monoclinic Tl3NpCl6 (P21/c) / r²SCAN+U / cell volume per atom 33 Å³ per atom
hexagonal ScZrNi4Al2 (P-6m2) / HSE12s+SOC / near-Fermi-level density of states (DOS, window half-width ≈ 0.2 eV) 0.592 states/eV per atom
cubic PtIn8O8 (Fm-3m) / r2SCAN / Froehlich coupling parameter of the electron polaron 0.424 / electron-polaron binding energy Eb 24 meV / e⁻ polaron eff. mass 0.14 m_0 / αh 2.95 / hole polaron binding energy 175 meV / polaron-renormalized hole effective mass 12 m_0
monoclinic Ag2SnF7 (C2/c) / r2SCAN / Weiss constant θ 303 K
MgSixGe1−xN2 (x = 0.125) (Pna21), disordered solid solution / r2SCAN / alloy mixing energy E_mix 2.7 meV per atom / enthalpic interaction parameter 0.100 eV per shared site / mass density 4.28 g/cc / relative excess volume V^E/V_Vegard 0.0 %
tetragonal La2Ag3AuSn4 (P-4m2) / r2SCAN / unscreened Drude plasma energy 4.05 eV / minimum unscreened ħω_p over polarizations 3.27 eV / lowest-energy plasmon 11.85 eV / localized surface plasmon resonance quality factor −ε1/ε2 at 633 nm 0.04 / solar absorptance of an opaque sample 42 % / luminous transmittance T_lum for a 10 nm thin film 24 %
cubic Cu6SnWSe8 (F-43m) / r2SCAN / bulk elastic modulus 53 GPa
La8IrGe2 (C2/m) / r2SCAN / DOS(EF) (with SOC) 0.82 per eV per atom
Ti2VW (F-43m) / r2SCAN / cell volume per atom 16 Å³ per atom
monoclinic La4N2Se2S (C2/m), mobile electrons / HSE06+SOC / peak τ-scaled power factor σS²/τ at 300 K 9.3 ×10¹⁰ W/(m K² s) / peak τ-scaled power factor σS²/τ at 600 K 18 ×10¹⁰ W/(m K² s) / peak τ-scaled power factor σS²/τ at 900 K 26 ×10¹⁰ W/(m K² s)
tetragonal HfTa2Ga4 (I4/mmm) / r2SCAN / Hf 5d PDOS at EF (states/eV/Hf atom) 0.41 / Ta 5d PDOS at EF (states/eV/Ta atom) 0.36 / Ga 4s PDOS at EF (states/eV/Ga atom) 0.021 / Ga 4p PDOS at EF (states/eV/Ga atom) 0.058
NiSi2 on Ge(111) / r2SCAN / interface energy E_int 0.355 J/m^2
tetragonal BaPr2Sc2O7 (P42/mnm), V_Pr / r²SCAN with HSE06 band edges (remark: further charges may be stable) / zero-phonon line for electron capture in charge state -2 3.65 eV / lattice reorganization energy λ (e⁻ capture, initial q = -2) 1.21 eV / mean energy of the phonons coupled to electron capture by a center of charge -2 53 meV / Huang–Rhys factor (lower bound) for electron capture in the -2 charge state 22.9 / classical energy barrier to non-radiative electron capture by the defect in charge state -2 1.24 eV / PL band maximum ħω_max for radiative capture of a CBM electron in charge state -2 2.44 eV
trigonal Fe3SbO6 (P-3) / r²SCAN+U+rVV10 / maximum on-site magnetic moment 3.70 Bohr magnetons / Js 0.00 T / min(E_non-FM) − EFM -137 meV per magnetic atom
ZrPt2 (I4/mmm) / r2SCAN / absorptive part of the interband relative permittivity at 3 eV 18 / absorptive part of the interband relative permittivity at 5 eV 12
Sr3Nb2O7 (I4/mmm) / r2SCAN / average Bader volume per Sr atom 16.9 Å3 / average Bader volume per Nb atom 9.7 Å3 / average Bader volume per O atom 14.0 Å3